Simulation summary

Q: What does HSE06+D3(BJ) give for La4Se3SAt4 [#8]?
A: The formation energy from the elements is -2.1 eV atom⁻¹.

Task: estimate the r2SCAN shifted to the HSE06 gap result for LiMnO4 [#63].
Answer: refractive index in the long-wavelength limit 2.30, high-frequency dielectric constant 5.31, index of refraction n for 589 nm light 2.53, long-wavelength birefringence 0.036, birefringence value (Δn) at λ = 589 nm 0.076 and energy at which direct absorption first reaches 1 per micrometre 2.71 eV

Q: What does r2SCAN+D3(BJ) give for CH3PbNO [#62]?
A: The V/N is 14 A^3/atom.

Q: What does r2SCAN meta-GGA give for Sr4MgSi2N6 [Fddd]?
A: The hull distance is 0.0 meV per atom, the cohesion energy is 4.85 eV atom⁻¹ and the mass density is 4.27 g/cm^3.

Task: estimate the r2SCAN+U result for a (001)-oriented Ca3Mn2Si3O12 surface [#88] (outermost layer half a layer of CaSi, subsurface O).
Answer: mean surface excess energy per unit area 1.43 J/m^2, occupied surface-state energy referenced to the valence band top 0.33 eV, empty surface state depth below E_C 0.55 eV and average tensile surface stress (τ_11 + τ_22)/2 1.6 N/m

Q: What does r2SCAN meta-GGA give for Sc(SO4)(OH) [#15]?
A: The principal component of the electric field gradient at the scandium site is -4.44 ×10²¹ V/m², the asymmetry parameter η of the Sc EFG tensor is 0.26, the modulus of the scandium nuclear quadrupole coupling e²Qq/h is 23.6 MHz, the position of the highest-frequency peak in the scandium NQR spectrum is 5.03 MHz, the principal component of the electric field gradient at the hydrogen site is 4.20 ×10²¹ V/m² and the asymmetry parameter η of the H EFG tensor is 0.07.

Task: estimate the r2SCAN meta-GGA result for Ac2Fe3CoSi4 [#115].
Answer: Drude plasma frequency 1.87 eV, r.m.s. Fermi speed 2.14 ×10⁵ m/s, ρ·λ 32.6 ×10⁻¹⁶ Ω m², min. plasma freq. 1.72 eV, highest plasma frequency ω_p in any direction 2.12 eV and ρ_0λ along the best axis 25.7 ×10⁻¹⁶ Ω m²

Task: estimate the r2SCAN meta-GGA result for GeSiO4 [P3121].
Answer: V/N 13 A^3/atom

Task: estimate the r2SCAN meta-GGA result for Sc4AgAl3 [#47].
Answer: a-axis length 3.414 angstrom, lattice constant b 4.777 angstrom, c lattice constant 9.574 angstrom, mass density 3.921 g/cm^3 and mean nearest-neighbor separation 2.934 angstrom

Q: What does DFT (PBEsol) give for Cd2Zn2SSe3 [#156]?
A: The softest optical mode frequency at q = 0 (negative if unstable) is 29.02 cm-1.

Task: estimate the r2SCAN meta-GGA result for ScRhSn [P63/mmc].
Answer: average Bader charge of Sc 1.53 e, average Bader charge of Rh -1.33 e and average Bader charge of Sn -0.20 e

Q: What does r2SCAN meta-GGA give for ZrNbN2 [P63/mmc]?
A: The square root of the Fermi-surface average of v_F² is 4.52 10⁵ m/s, the ħω_p,a is 4.58 eV, the ω_p,b is 4.58 eV, the plasma energy along the c direction is 5.45 eV and the maximum-to-minimum plasma frequency ratio is 1.19.